When orthorhombic Ta₃B₄ in Immm is calculated with r2SCAN, the E_hull is 0.0 meV atom⁻¹, the cohesion energy is 7.77 eV/atom, the DOS at EF is 0.24 per eV per atom, the bare Sommerfeld coefficient is 4.06 mJ/(mol K²), the calculated density is 13.49 g cm⁻³ and the spin-orbit-corrected formation energy per atom is -0.826 eV/atom. In experiments on it, the density is 13.6 g/cm³ (Nb3B4 type, X-ray). We ran PBEsol+DMFT on A15 Nb₃Ge and found that its electronic specific heat coefficient Cel/T is 17.676 mJ/(mol K²). As measured, it has a Sommerfeld coefficient of 30.4 mJ/(mol K²) (A15). When triclinic V₁₂MoW in P-1 is calculated with PBEsol+DMFT, the electronic specific heat coefficient Cel/T is 64.51 mJ/(mol K²). We ran r2SCAN on CaAuIn2 in Cmcm and found that its phonon contribution to the entropy (T = 50 K) is 29.2 J/(mol K), its phonon contribution to the entropy (T = 100 K) is 75.2 J/(mol K), its phonon contribution to the entropy (T = 200 K) is 136.4 J/(mol K), its phonon contribution to the entropy (T = 298 K) is 174.4 J/(mol K), its phonon contribution to the entropy (T = 600 K) is 243.2 J/(mol K) and its phonon contribution to the entropy (T = 1000 K) is 294.0 J/(mol K). When AcOBr in P4/nmm is calculated with r2SCAN, the phonon contribution to the entropy (T = 50 K) is 15.0 J/(mol K), the phonon contribution to the entropy (T = 100 K) is 40.8 J/(mol K), the phonon contribution to the entropy (T = 200 K) is 78.9 J/(mol K), the phonon contribution to the entropy (T = 298 K) is 105.0 J/(mol K), the phonon contribution to the entropy (T = 600 K) is 154.8 J/(mol K) and the phonon contribution to the entropy (T = 1000 K) is 192.6 J/(mol K). We ran PBEsol+DMFT on cubic BaTiSe₃ in Pm-3m and found that its electronic specific heat coefficient Cel/T is 3.420 mJ/(mol K²). We ran PBEsol+DMFT on Co3Ni in P-6m2 (+0.5% biaxial strain in the (0001) plane) and found that its electronic specific heat coefficient Cel/T is 56.52 mJ/(mol K²). When a-Ni–Pt–Au–P (44 at.% Ni, 16 at.% Pt, 15 at.% Au and 25 at.% P) is calculated with r2SCAN (remark: a learned potential made the glass), the electronic density of states at the Fermi energy is 0.43 per eV per atom and the bare linear-in-T coefficient of the electronic specific heat is 1.2 ×10⁻⁴ k_B/K per atom.